B2 TiFe, (111) facet, Fe termination above Ti | r²SCAN | work function: 4.11 eV
MgAlGaSe4 in P222, 1/1 superlattice | SCAN (remark: doubtful: it includes the strain energy of another functional's geometry) | formation energy: -0.99 eV/atom
potassium binoxalate in P21/c | r²SCAN+rVV10 shifted to the HSE06 gap | refractive index at long wavelengths: 1.57 | electronic permittivity: 2.46 | refractive index at 589 nm: 1.58 | birefringence at long wavelengths: 0.276 | birefringence at 589 nm: 0.293 | Abbe number: 53
YCu2 on AlAs(001) | r²SCAN | interface energy: -0.20 J/m²